Computed values

Compound; Space group; Functional; Result
BaSr3In4N4; I4mm; PET-OMAD-S (machine-learned potential); "cell volume V 507.0 Å³; number of atoms in the cell 24; volume per atom 21.12 Å³"
Li4NiPdAs4; C2/m, #12; DFT-PBEsol; cell volume V (Z = 2) 341.8 Å³
Y3Ru; Cmcm; DFT-r2SCAN; "cell volume V 430.9 Å³; number of atoms in the cell 16"
Pt3HgIn2; P4/mmm, #123; PET-MAD-S 1.6 (machine-learned potential); "cell volume V 105.8 Å³; number of atoms in the cell 6; volume per atom 17.63 Å³"
NiCo2Si2; P3m1; MACE-MPA-0 (machine-learned potential); "cell volume V (Z = 1) 59.73 Å³; volume per atom 11.95 Å³"
Ti4Co2AgIn4; P2/m; DFT-r2SCAN; cell volume V (11 atoms) 193.4 Å³
MgAlB2C2; Pmm2, #25; PET-OMat-S (machine-learned potential); "cell volume V 64.20 Å³; number of atoms in the cell 6; volume per atom 10.70 Å³"
BaScCuTe3; P2_1/m, #11; DFT-PBEsol; "cell volume V 351.4 Å³; number of atoms in the cell 12"